Simulation summary

LaAlO3/LaAl0.5Ga0.5O3 heterojunction, (001) orientation, at the in-plane lattice constant of LaAl0.5Ga0.5O3 / a dielectric-dependent hybrid + SOC (remark: this method failed a lab check: barrier for electrons) / conduction band offset ΔE_c (positive if lower in LaAlO3) 0.556 eV
NbO2 in P-1, at 600 K / DFT-r2SCAN / cubic-to-harmonic force ratio in percent at classical thermal displacements 22 / four-phonon percentage of the total scattering rate of heat-carrying phonons 9 / wave-like tunneling share of κ_L in percent 11